Simulation summary

Compound, Symmetry, System, Theory, Remark, Result
Au3Y10As8O10, #79, -, DFT (r2SCAN), -, electron occupation of the 4d subshell per yttrium atom 1.3; DOS-weighted average of E − E_F over occupied Y 4d states -5.00 eV; electron occupation of the 5d subshell per gold atom 9.5; DOS-weighted average of E − E_F over occupied Au 5d states -5.75 eV; electron occupation of the 4s subshell per arsenic atom 1.7; DOS-weighted average of E − E_F over occupied As 4s states -11.29 eV
Ni2ZrMg, #123, P4/mmm order with 33% unlike pairs, DFT (r2SCAN), doubtful, energy relative to the ordered Fm-3m structure 45.29 meV/atom
NiCo3Y2P4, #115, -, DFT (r2SCAN), -, elastic modulus c11 272 GPa; elastic modulus c12 92.9 GPa; elastic modulus c13 110 GPa; elastic modulus c33 296 GPa; elastic modulus c44 105 GPa; elastic modulus c66 69.6 GPa
AgCu2AsS4, Pmn21, -, MACE-MPA-0 (machine-learned potential), -, softest optical mode frequency at q = 0 (negative if unstable) 32.83 1/cm
U3Cs4Si4O17, #8, -, r²SCAN+U, -, electron effective mass m* 4.70 mₑ
MgP2, #96, "sulfur substitutional on phosphorus, site 8b at 0.02 0.02 0.63", hybrid DFT (HSE06), further charges may be stable, (+1/−1) thermodynamic transition level above the valence band edge 1.49 eV; (+1/−1) thermodynamic transition level below the conduction band edge 0.66 eV
ZnTaTi, #67, -, DFT (r2SCAN), -, imaginary dielectric function ε_2 (interband only) at 3 eV 17; imaginary dielectric function ε_2 (interband only) at 5 eV 8.4
Sr12Al14O33, I-4, -, DFT (r2SCAN), -, distance to the convex hull 18 meV/atom; E_coh 6.07 eV/atom; volumetric mass density 3.48 g/cm³
BiCd4O(BO3)3, Cm, -, DFT (r2SCAN), -, upper limit of the energy barrier to polarisation reversal 311 meV/atom; upper bound on the ideal switching field 194 MV/cm; total-energy difference E(nonpolar reference) − E(polar) 311 meV/atom
AlSBr, #12, -, rVV10, -, softest optical mode frequency at q = 0 (negative if unstable) 43.56 1/cm
Zr3RhPt2In2Al, Amm2, -, DFT (r2SCAN), -, Zr 4d partial density of states at the Fermi level per eV per Zr atom 0.51; Rh 4d partial density of states at the Fermi level per eV per Rh atom 0.32; Pt 5d partial density of states at the Fermi level per eV per Pt atom 0.15; In 5s partial density of states at the Fermi level per eV per In atom 0.013; In 5p partial density of states at the Fermi level per eV per In atom 0.31; Al 3p partial density of states at the Fermi level per eV per Al atom 0.27
ZrInAgS4, #74, -, DFT (r2SCAN), -, closest Ag–S contact distance 2.51 Å; closest Zr–S contact distance 2.57 Å; closest In–S contact distance 2.60 Å
Sn2IrRhBa, #129, -, DFT-PBEsol, -, C33 133.5 GPa; C44 32.39 GPa; VRH Poisson's ratio 0.391; polycrystalline longitudinal elastic wave velocity v_l 3.712 km/s; transverse elastic wave velocity in the polycrystal 1.570 km/s; Debye characteristic temperature from elastic data 186.5 K
LaSrON, #123, -, DFT (r2SCAN), -, average atomic basin volume of strontium from Bader analysis 16.9 Å3; average atomic basin volume of lanthanum from Bader analysis 20.2 Å3; average atomic basin volume of oxygen from Bader analysis 16.6 Å3; average atomic basin volume of nitrogen from Bader analysis 18.1 Å3
CoFeNbMg, #123, 2 + 2 superlattice, DFT-PBEsol, -, calculated E_gap 0.00 eV
Sr3B2S6, C2/c, holes, HSE06 + SOC, -, "Seebeck coefficient (1e+18 cm⁻³ doping, 900 K) 729 uV/K; Seebeck coefficient (1e+19 cm⁻³ doping, 900 K) 530 uV/K; Seebeck coefficient (1e+20 cm⁻³ doping, 900 K) 332 uV/K; Seebeck coefficient (1e+21 cm⁻³ doping, 900 K) 136 uV/K"
BiSnZnSb, #160, -, r²SCAN+rVV10, -, average interband ε₂ between 800 and 2500 nm 14
BaGe2O5, #64, -, DFT (r2SCAN), -, formation energy -2.24 eV/atom
RuSr2H6, #225, "(110) facet, 10.6 Å film", DFT (LDA), doubtful: it includes the strain energy of another functional's geometry, surface formation energy 0.82 J/m²
PdFeNi2O6, #146, at 300 K, r²SCAN+U, "metallic, and in good metals electrons carry most of the heat; the lattice part leaves out scattering by electrons, so may be too high", lattice thermal conductivity κ_L in the a direction 15 W m⁻¹ K⁻¹; κ_lat (b axis) 15 W m⁻¹ K⁻¹; lattice thermal conductivity along [001] 15 W m⁻¹ K⁻¹
Rb6Ge2O7, #14, -, DFT (r2SCAN), -, electron occupation of the 2p subshell per oxygen atom 5.2; O 2p-band center vs. VBM (occupied states) -1.26 eV
CsYbS2, P63/mmc, -, hybrid DFT (HSE06), -, calculated E_gap 2.30 eV
Mo2FeS4, #15, "(20-1) facet, terminated by half a plane of S, with half a plane of S, Fe, Fe, Mo, Mo, 2 S, half a plane of S, 2 S, 2 S, Mo, Mo, Fe, Fe, Mo, Mo, 2 S, 2 S and 2 S beneath, from the bulk band edges", hybrid DFT (HSE06), -, E_vac − E_VBM 5.05 eV
Y2Mg2Co, C2/c, -, DFT (r2SCAN), -, Y 4d partial density of states at the Fermi level per eV per Y atom 0.95; Co 3d partial density of states at the Fermi level per eV per Co atom 0.41